First-principles data

r²SCAN predicts that Sb2Se2S [Pnma, orthorhombic] has an ε_∞ (r2SCAN) of 14.05.